{"formula": "C16H16N2O2", "sg": "P-1, #2", "xc": "r²SCAN+rVV10", "mean Bader atomic volume of carbon [Å³]": 10.3, "mean Bader atomic volume of hydrogen [Å³]": 6.4, "mean Bader atomic volume of oxygen [Å³]": 13.4, "mean Bader atomic volume of nitrogen [Å³]": 15.4}